First-principles data

| compound | symmetry | functional | anisotropy field μ0H_A (self-consistent r2SCAN) [T] | self-consistent r2SCAN magnetic hardness parameter | self-consistent r2SCAN energy-product limit [kJ/m³] | magnetisation μ_0M computed with the r²SCAN functional [T] |
|---|---|---|---|---|---|---|
| Mn2BiAs | Pnma | r2SCAN meta-GGA | 5.5 | 1.60 | 233 | 1.08 |